Calculated properties

V4Al3FePb4Sr4O24 (space group P-43m, #215) was studied in DFT-r2SCAN, where its unit-cell volume equals 450.0 Å³ and its number of formula units Z equals 1.
Within PET-OMat-S (machine-learned potential), the titanium ruthenium oxide TiRuO3 (space group R3c, #161) (remark: doubtful: it relaxed to a cell whose proportions differ from the given one's by over 8%) is found to have a cell volume V (hexagonal axes, Z = 6) of 311.8 Å³.
the cesium molybdenum selenide CsMo2Se6 (space group Fd-3m, #227) was studied in DFT-PBE, where its unit cell volume equals 2347 Å³, its number of formula units Z equals 8 and its volume per atom equals 32.60 Å³.
the strontium iron nitride Sr3Fe2N4 (space group Pnna, #52) was studied in DFT-r2SCAN, where its volume of the conventional unit cell equals 560.2 Å³ and its number of formula units Z equals 4.
Within DFT-PBE, the Dy-Pt-Ga compound DyPt2Ga (space group P6_3/mmc, #194) is found to have a unit cell volume of 151.9 Å³, a number of atoms in the cell of 8 and a volume per atom of 18.99 Å³.
Within SevenNet-l3i5 (machine-learned potential), the Li-Ir-Tl compound LiIr2Tl (space group P6_3/mmc, #194) is found to have a unit cell volume of 136.4 Å³ and a number of atoms in the cell of 8.
Within DFT-r2SCAN, the Gd-Ni compound GdNi3 (space group P3m1, #156) is found to have a volume of the conventional unit cell of 342.2 Å³ and a number of formula units Z of 6.
Within PET-MAD-S 1.6 (machine-learned potential), MgInAl2Si2 (space group Pmn21) is found to have a unit cell volume (Z = 2) of 224.3 Å³.